formula & space group & method & result \\
\hline
SrCuZn$_2$F$_8$ (strontium copper zinc fluoride) & Cmmm & r²SCAN+U & avg. Bader charge (Sr) 1.72 e; avg. Bader charge (Cu) 1.46 e; avg. Bader charge (Zn) 1.52 e; avg. Bader charge (F) -0.78 e \\
Ni-Rh compound NiRh$_5$ & Pmmm & DFT (r2SCAN) & avg. Bader charge (Ni) 0.23 e; avg. Bader charge (Rh) -0.05 e \\
Ti$_6$Ni$_2$N (titanium nickel nitride) & C2/m & DFT (r2SCAN) & avg. Bader charge (Ti) 0.99 e; avg. Bader charge (Ni) -2.01 e; avg. Bader charge (N) -1.93 e \\
PbB$_2$O$_3$F$_2$ & P31m & DFT (r2SCAN) & avg. Bader charge (Pb) 1.57 e; avg. Bader charge (B) 2.46 e; avg. Bader charge (O) -1.59 e; avg. Bader charge (F) -0.86 e \\
RbCH4 & Pnma & r²SCAN+rVV10 & avg. Bader charge (Rb) 0.08 e; avg. Bader charge (C) -0.09 e; avg. Bader charge (H) 0.00 e \\
Ba$_3$TeS$_2$ & Immm & r²SCAN+rVV10 & avg. Bader charge (Ba) 1.44 e; avg. Bader charge (Te) -1.38 e; avg. Bader charge (S) -1.48 e \\
Ta$_2$VSi$_6$ (tantalum vanadium silicide) & C222 & DFT (r2SCAN) & avg. Bader charge (Ta) 0.92 e; avg. Bader charge (V) 0.94 e; avg. Bader charge (Si) -0.46 e \\
Ag-Zn-Ga compound AgZn$_8$Ga$_2$ & C2/m & DFT (r2SCAN) & avg. Bader charge (Ag) -0.43 e; avg. Bader charge (Zn) 0.10 e; avg. Bader charge (Ga) -0.19 e \\
AgCrHfSe$_4$ (silver chromium hafnium selenide) & Imma & DFT (r2SCAN) & avg. Bader charge (Ag) 0.37 e; avg. Bader charge (Cr) 1.28 e; avg. Bader charge (Hf) 2.13 e; avg. Bader charge (Se) -0.94 e \\
Sc-Ni-Rh compound Sc$_3$NiRh & P2$_1$/m & DFT (r2SCAN) & avg. Bader charge (Sc) 1.44 e; avg. Bader charge (Ni) -1.51 e; avg. Bader charge (Rh) -2.79 e \\
HgBe2In2I6 & P-1 & r²SCAN+rVV10 & avg. Bader charge (Hg) -0.06 e; avg. Bader charge (Be) 1.62 e; avg. Bader charge (In) 0.67 e; avg. Bader charge (I) -0.75 e \\
Ba2ZnBi5 & I4mm & r²SCAN+rVV10 & avg. Bader charge (Ba) 1.23 e; avg. Bader charge (Zn) 0.00 e; avg. Bader charge (Bi) -0.49 e \\
Ba5As2O2 & Ima2 & r²SCAN+rVV10 & avg. Bader charge (Ba) 1.35 e; avg. Bader charge (As) -1.90 e; avg. Bader charge (O) -1.47 e \\
Ti$_2$NH & P3m1 & DFT (r2SCAN) & avg. Bader charge (Ti) 1.36 e; avg. Bader charge (N) -1.87 e; avg. Bader charge (H) -0.82 e \\
Sr$_2$Ir$_{12}$Si$_7$ (strontium iridium silicide) & P$\bar{3}$ & DFT (r2SCAN) & avg. Bader charge (Sr) 1.36 e; avg. Bader charge (Ir) -0.98 e; avg. Bader charge (Si) 1.29 e \\
ScCo6Ge4Si2 & P6/mmm & DFT (r2SCAN) & avg. Bader charge (Sc) 1.55 e; avg. Bader charge (Co) -0.29 e; avg. Bader charge (Ge) -0.20 e; avg. Bader charge (Si) 0.50 e \\